DFT results

compound, symmetry, method, result
Ag2La6ON, P21/c, r²SCAN+rVV10, mean Bader atomic volume of lanthanum 25.8 Å^3; mean Bader atomic volume of silver 36.0 Å^3; mean Bader atomic volume of oxygen 13.7 Å^3; mean Bader atomic volume of nitrogen 15.1 Å^3
LiIBr5, P-1, r²SCAN+rVV10, mean Bader atomic volume of lithium 4.2 Å^3; mean Bader atomic volume of iodine 31.1 Å^3; mean Bader atomic volume of bromine 36.7 Å^3
VZnO3, C2/c, r²SCAN+U, mean Bader atomic volume of zinc 10.2 Å^3; mean Bader atomic volume of vanadium 7.0 Å^3; mean Bader atomic volume of oxygen 12.2 Å^3
K6Sn3As5, Pmmn, r²SCAN+rVV10, mean Bader atomic volume of potassium 22.8 Å^3; mean Bader atomic volume of tin 30.4 Å^3; mean Bader atomic volume of arsenic 40.1 Å^3
Y4BCl5, C2/m, r²SCAN+rVV10, mean Bader atomic volume of yttrium 15.9 Å^3; mean Bader atomic volume of boron 24.4 Å^3; mean Bader atomic volume of chlorine 30.3 Å^3
Sr2Au3ZnSb4, P-4m2, r²SCAN+rVV10, mean Bader atomic volume of strontium 20.6 Å^3; mean Bader atomic volume of gold 27.2 Å^3; mean Bader atomic volume of zinc 17.8 Å^3; mean Bader atomic volume of antimony 28.3 Å^3
Ga2AmCl8, P2/c, r²SCAN+rVV10, mean Bader atomic volume of gallium 10.7 Å^3; mean Bader atomic volume of americium 22.6 Å^3; mean Bader atomic volume of chlorine 31.0 Å^3
VO2F, P1, r²SCAN, mean Bader atomic volume of vanadium 6.5 Å^3; mean Bader atomic volume of oxygen 14.6 Å^3; mean Bader atomic volume of fluorine 13.3 Å^3
Nb5HfC4, C2/m, r²SCAN, mean Bader atomic volume of hafnium 10.5 Å^3; mean Bader atomic volume of niobium 15.1 Å^3; mean Bader atomic volume of carbon 11.8 Å^3
ScTe2, Cmcm, r²SCAN+rVV10, mean Bader atomic volume of scandium 11.9 Å^3; mean Bader atomic volume of tellurium 38.6 Å^3
CrIn2MgF6, I4/mmm, r²SCAN+U, mean Bader atomic volume of magnesium 4.5 Å^3; mean Bader atomic volume of indium 23.3 Å^3; mean Bader atomic volume of chromium 10.0 Å^3; mean Bader atomic volume of fluorine 13.5 Å^3
AuPd2Mg3La3, P-62m, r²SCAN, mean Bader atomic volume of lanthanum 24.8 Å^3; mean Bader atomic volume of magnesium 9.5 Å^3; mean Bader atomic volume of palladium 35.9 Å^3; mean Bader atomic volume of gold 45.0 Å^3
Sn4PdCo2Se12, C2/m, r²SCAN+rVV10, mean Bader atomic volume of cobalt 12.0 Å^3; mean Bader atomic volume of palladium 19.7 Å^3; mean Bader atomic volume of tin 17.3 Å^3; mean Bader atomic volume of selenium 29.4 Å^3
Au2PtCoLa6, P21/c, r²SCAN, mean Bader atomic volume of lanthanum 27.4 Å^3; mean Bader atomic volume of cobalt 25.8 Å^3; mean Bader atomic volume of platinum 34.6 Å^3; mean Bader atomic volume of gold 39.3 Å^3
Pd12CoCr3, P4/mmm, r²SCAN, mean Bader atomic volume of chromium 10.7 Å^3; mean Bader atomic volume of cobalt 11.0 Å^3; mean Bader atomic volume of palladium 15.9 Å^3
Au2SiBi, R-3m, r²SCAN, mean Bader atomic volume of gold 23.1 Å^3; mean Bader atomic volume of silicon 13.5 Å^3; mean Bader atomic volume of bismuth 24.8 Å^3
OsOCl3, P42/mnm, r²SCAN+rVV10, mean Bader atomic volume of osmium 12.3 Å^3; mean Bader atomic volume of oxygen 12.3 Å^3; mean Bader atomic volume of chlorine 26.2 Å^3
La3O2F5, Pnma, r²SCAN, mean Bader atomic volume of lanthanum 18.1 Å^3; mean Bader atomic volume of oxygen 14.0 Å^3; mean Bader atomic volume of fluorine 14.4 Å^3
BiAu6Pd5, Immm, r²SCAN, mean Bader atomic volume of palladium 15.7 Å^3; mean Bader atomic volume of gold 18.1 Å^3; mean Bader atomic volume of bismuth 18.6 Å^3
AlCo2, Cmcm, r²SCAN, mean Bader atomic volume of cobalt 14.5 Å^3; mean Bader atomic volume of aluminum 5.5 Å^3
Fe8Cr4Y, I4/mmm, r²SCAN, mean Bader atomic volume of yttrium 14.3 Å^3; mean Bader atomic volume of chromium 11.6 Å^3; mean Bader atomic volume of iron 13.4 Å^3
NiPr, Cmcm, r²SCAN, mean Bader atomic volume of praseodymium 23.0 Å^3; mean Bader atomic volume of nickel 21.5 Å^3
Rh9VTa2, P4/mmm, r²SCAN, mean Bader atomic volume of tantalum 12.1 Å^3; mean Bader atomic volume of vanadium 9.2 Å^3; mean Bader atomic volume of rhodium 15.1 Å^3
IrRh3B3, R-3, r²SCAN, mean Bader atomic volume of rhodium 14.3 Å^3; mean Bader atomic volume of iridium 15.2 Å^3; mean Bader atomic volume of boron 6.3 Å^3